r2SCAN+U+rVV10 gives ordered TiI1.5Br1.5 in Pm a mean Bader basin volume V_Bader of Ti of 10.6 Å³, a mean Bader basin volume V_Bader of I of 45.0 Å³ and a mean Bader basin volume V_Bader of Br of 36.7 Å³.

r²SCAN gives Hf4RhPd in Cmmm a mean Bader basin volume V_Bader of Hf of 16.8 Å³, a mean Bader basin volume V_Bader of Rh of 22.8 Å³ and a mean Bader basin volume V_Bader of Pd of 21.4 Å³.